First-principles data

According to r²SCAN, ScPd2Zn10 in Fmmm has a mean Sc Bader volume of 12.7 Å^3, a mean Pd Bader volume of 17.7 Å^3 and a mean Zn Bader volume of 14.9 Å^3.
According to r²SCAN, SrPt4ZnSb in R-3 has a mean Sr Bader volume of 16.4 Å^3, a mean Pt Bader volume of 20.6 Å^3, a mean Zn Bader volume of 12.4 Å^3 and a mean Sb Bader volume of 19.0 Å^3.
According to r2SCAN+U, CoV5O12 in P1 has a mean Co Bader volume of 9.3 Å^3, a mean V Bader volume of 7.8 Å^3 and a mean O Bader volume of 15.8 Å^3.
According to r²SCAN, CaMg3Au4 in P4/mmm has a mean Ca Bader volume of 12.4 Å^3, a mean Mg Bader volume of 6.2 Å^3 and a mean Au Bader volume of 30.5 Å^3.
At the r2SCAN+rVV10 level, SnSbS2Br in P21/m shows a mean Sn Bader volume of 34.2 Å^3, a mean Sb Bader volume of 21.6 Å^3, a mean S Bader volume of 28.1 Å^3 and a mean Br Bader volume of 37.1 Å^3.
According to r²SCAN, Sr2Rh2Al in C2/c has a mean Sr Bader volume of 19.8 Å^3, a mean Rh Bader volume of 31.5 Å^3 and a mean Al Bader volume of 13.1 Å^3.
According to r²SCAN, TaNb12Au3 in Pmmm has a mean Ta Bader volume of 19.8 Å^3, a mean Nb Bader volume of 16.4 Å^3 and a mean Au Bader volume of 23.1 Å^3.
According to r²SCAN, SrHg2 in Imma has a mean Sr Bader volume of 20.6 Å^3 and a mean Hg Bader volume of 32.5 Å^3.
At the r2SCAN+rVV10 level, Y4Sb2PTe in P2/m shows a mean Y Bader volume of 16.4 Å^3, a mean Sb Bader volume of 40.8 Å^3, a mean P Bader volume of 34.2 Å^3 and a mean Te Bader volume of 39.2 Å^3.
According to r2SCAN+U, BaLa2Mn3O9 in P-3c1 has a mean Ba Bader volume of 19.8 Å^3, a mean La Bader volume of 17.5 Å^3, a mean Mn Bader volume of 7.1 Å^3 and a mean O Bader volume of 11.5 Å^3.
At the r²SCAN level, TaCuSn2 in P4/nmm shows a mean Ta Bader volume of 17.6 Å^3, a mean Cu Bader volume of 13.8 Å^3 and a mean Sn Bader volume of 21.4 Å^3.
At the r²SCAN level, Pd2SnGe in P21/c shows a mean Pd Bader volume of 18.1 Å^3, a mean Sn Bader volume of 19.2 Å^3 and a mean Ge Bader volume of 15.7 Å^3.